NiNaF4 [Cmc2_1] / HSE / volume of the conventional unit cell: 295.4 Å³ / number of atoms in the cell: 24
Zn5CdS6 [P3m1] / r²SCAN / volume of the conventional unit cell (Z = 1): 245.5 Å³
ZnMgTe2 [P-4m2] / GGA-PBE / volume of the conventional unit cell: 128.0 Å³ / number of formula units Z: 1
WTa2 [I4/mmm] / MACE-MPA-0 (machine-learned potential) / volume of the conventional unit cell (Z = 2): 104.7 Å³
Ti5Ag [P-6m2] / PET-MAD-S 1.6 (machine-learned potential) / volume of the conventional unit cell: 104.0 Å³ / number of formula units Z: 1
niobium disulphide (NbS2) [I4_1/a] / r²SCAN / volume of the conventional unit cell (Z = 32): 1980 Å³
Ga3AlN4 [P3m1] / GFN1-xTB (tight binding) / volume of the conventional unit cell: 102.5 Å³ / number of formula units Z: 1
Sn2Mn2Ba [I4/mmm] / GGA-PBEsol / volume of the conventional unit cell (Z = 2): 243.7 Å³
ZnPo [F-43m] / LDA / volume of the conventional unit cell (8 atoms): 246.2 Å³
PbSr3O4 [R3m] / r²SCAN / volume of the conventional unit cell (hexagonal axes): 419.0 Å³ / number of formula units Z: 3
Al3ZnBa [I4mm] / r²SCAN / volume of the conventional unit cell (Z = 2): 227.1 Å³
titanium orthosilicate (TiSiO4) [Pnc2] / SevenNet-0+D3(BJ) (machine-learned potential) / volume of the conventional unit cell (12 atoms): 107.5 Å³